Calculated properties

r²SCAN run on rhombohedral C₄NbZr₃ (R3̄m) finished: calculated density = 6.85 g cm⁻³, formation energy with respect to competing phases = 7 meV per atom, cohesive energy = 7.66 eV atom⁻¹, electronic DOS g(E_F) = 0.25 per eV per atom
r²SCAN run on wurtz-stannite Ag₂CdGeS₄ finished: calculated density = 4.78 g cm⁻³, formation energy with respect to competing phases = -10 meV per atom, cohesive energy = 3.26 eV atom⁻¹; vs expt.: density = 4.8334 g/cm³ (orthorhombic, Pmn2_1, X-ray density)
r²SCAN run on tetragonal PtRu₂Y₅ (I4/mcm) finished: calculated density = 7.34 g cm⁻³
r²SCAN run on hexagonal Fe₃RuSc₂ (P6₃/mmc) finished: calculated density = 6.56 g cm⁻³
r2SCAN+rVV10 run on a-As₀.₄₅Te₀.₃₂Se₀.₂₃ (remark: a learned potential made the glass) finished: mass density (ρ) = 4.996 g cm⁻³, Young's modulus of elasticity = 18.117 GPa, mean coordination = 2.470, bond length averaged over all bonds = 2.554 Å, energy of formation ΔE_f = 0.061 eV atom⁻¹
r²SCAN run on orthorhombic B₁₂Ce₂CoMn₃ (Pmm2) finished: calculated density = 6.40 g cm⁻³, formation energy with respect to competing phases = 15 meV per atom, cohesive energy = 5.93 eV atom⁻¹, electronic DOS g(E_F) = 0.32 per eV per atom
r2SCAN+rVV10 run on amorphous In64Zn36 oxide (remark: a learned potential made the glass) finished: mass density (ρ) = 6.55 g cm⁻³
a learned potential run on amorphous silicon strontium oxynitride (Sr/(Si+Sr) = 0.13, N/(N+O) = 0.22) finished: mass density (ρ) = 2.756 g cm⁻³, number density of atoms = 71.804 atoms/nm³, mean cation coordination number = 4.379